Calculated properties

We ran r2SCAN meta-GGA on trigonal ordered Mg₀.₅Cd₀.₂₅Zn₀.₂₅O in P3m1 and found that its unit cell volume (8 atoms) is 102.9 Å³. When orthorhombic Ga₄AlAs₅ in Imm2 is calculated with DFT (PBE), the unit cell volume is 478.2 Å³ and the number of formula units Z is 2. We ran DFT (PBE) on CoH3 in R-3c and found that its unit cell volume (hexagonal axes, 24 atoms) is 132.1 Å³. We ran DFT (PBE) on trigonal CdHg₂SeTe₂ in P3m1 and found that its unit cell volume is 206.6 Å³ and its number of formula units Z is 1.